Computed values

PBEsol+DMFT predicts that NiCu3 in Pm-3m has a γel of 5.796 mJ/(mol K²).